DFT results

Q: What does DFT-r2SCAN give for Sc2S (P4/nmm)?
A: The hull distance is 21 meV atom⁻¹, the cohesive energy per atom is 5.06 eV/atom, the density of states at the Fermi energy is 0.45 per eV per atom, the band value of the electronic specific heat coefficient is 3.21 mJ/(mol K²) and the theoretical density is 3.28 g/cm^3.

Task: estimate the DFT-r2SCAN result for praseodymium ruthenate pyrochlore (Pr2Ru2O7).
Answer: isochoric molar heat capacity at 50 K 34 J/(mol K), isochoric molar heat capacity at 100 K 88 J/(mol K), isochoric molar heat capacity at 200 K 174 J/(mol K), isochoric molar heat capacity at 298 K 218 J/(mol K), isochoric molar heat capacity at 600 K 257 J/(mol K) and isochoric molar heat capacity at 1000 K 268 J/(mol K)

Task: estimate the PBEsol+DMFT result for Ru2LaBaO6 (P4/mmm).
Answer: Sommerfeld constant 45.00 mJ/(mol K²)

Q: What does DFT-r2SCAN give for AuPdRh2Sc4 (R-3m)?
A: The hull distance is 45 meV atom⁻¹, the cohesive energy per atom is 5.25 eV/atom, the density of states at the Fermi energy is 0.57 per eV per atom, the band value of the electronic specific heat coefficient is 10.72 mJ/(mol K²), the theoretical density is 8.12 g/cm^3 and the ΔEf with SOC is -0.941 eV/atom.

Task: estimate the DFT-PBEsol result for orthorhombic InS (Pnnm).
Answer: mean linear thermal expansivity at 300 K 2.949 ppm/°C, macroscopic Grüneisen parameter at 300 K 0.132, isobaric heat capacity at 300 K 46.56 J/(mol K) and S(298.15 K) 71.18 J/(mol K)
Experimentally, it has a heat capacity of 48.1 J/(mol K) (298 K) and a standard entropy of 67 J/(mol K) (298.15 K).

Task: estimate the PBEsol+DMFT result for Co6TaHf2Sc3 (Cmmm).
Answer: Sommerfeld constant 51.00 mJ/(mol K²)

Task: estimate the DFT-r2SCAN result for Cu4PdHf (F-43m).
Answer: hull distance 0.0 meV atom⁻¹, cohesive energy per atom 4.67 eV/atom, density of states at the Fermi energy 0.37 per eV per atom, band value of the electronic specific heat coefficient 5.22 mJ/(mol K²), theoretical density 11.22 g/cm^3 and ΔEf with SOC -0.333 eV/atom

Task: estimate the PBEsol+DMFT result for Ni2PtCo2 (C2/m).
Answer: Sommerfeld constant 77.40 mJ/(mol K²)

Q: What does DFT-r2SCAN give for Ti4MnN2 (Cmcm)?
A: The hull distance is 82 meV atom⁻¹, the cohesive energy per atom is 5.67 eV/atom, the density of states at the Fermi energy is 0.35 per eV per atom, the band value of the electronic specific heat coefficient is 5.74 mJ/(mol K²) and the theoretical density is 5.43 g/cm^3.

Task: estimate the DFT-r2SCAN result for Sn2Ag2Sr (I4/mmm).
Answer: hull distance 0.0 meV atom⁻¹, cohesive energy per atom 3.19 eV/atom, density of states at the Fermi energy 0.32 per eV per atom, band value of the electronic specific heat coefficient 3.70 mJ/(mol K²), theoretical density 7.00 g/cm^3 and ΔEf with SOC -0.381 eV/atom

Task: estimate the PBEsol+DMFT result for Ni2CoGa (F-43m).
Answer: Sommerfeld constant 54.04 mJ/(mol K²)

Q: What does DFT-r2SCAN give for ZnPdZr (Immm)?
A: The hull distance is 24 meV atom⁻¹, the cohesive energy per atom is 4.33 eV/atom, the density of states at the Fermi energy is 0.56 per eV per atom, the band value of the electronic specific heat coefficient is 3.96 mJ/(mol K²) and the theoretical density is 8.76 g/cm^3.

Task: estimate the DFT-r2SCAN result for beta-dimolybdenum nitride (Mo2N).
Answer: hull distance 44 meV atom⁻¹, cohesive energy per atom 5.67 eV/atom, density of states at the Fermi energy 0.67 per eV per atom, band value of the electronic specific heat coefficient 4.74 mJ/(mol K²) and theoretical density 9.54 g/cm^3
Experimentally, it has a density of 9.3 g/cm³ (β, tetragonal).

Q: What does DFT-r2SCAN give for Ga2InGe2 (I4/mmm)?
A: The hull distance is 141 meV atom⁻¹, the cohesive energy per atom is 3.03 eV/atom, the density of states at the Fermi energy is 0.31 per eV per atom, the band value of the electronic specific heat coefficient is 3.70 mJ/(mol K²) and the theoretical density is 6.21 g/cm^3.

Task: estimate the DFT-r2SCAN result for Au2Ga.
Answer: relative volume change upon formation from the pure elements -4.95 %, formation enthalpy -39.6 kJ/mol, energy above competing phases 2.64 kJ/mol, Young's modulus E 87.0 GPa, bulk modulus B 122 GPa and modulus of rigidity 32 GPa

Q: What does DFT-PBEsol give for CuMo (P4/mmm)?
A: The lowest zone-center optical phonon frequency (negative if imaginary) is 166.6 cm⁻¹, the mean linear thermal expansivity at 300 K is 8.913 ppm/°C, the macroscopic Grüneisen parameter at 300 K is 1.988, the isobaric heat capacity at 300 K is 48.54 J/(mol K) and the S(298.15 K) is 62.44 J/(mol K).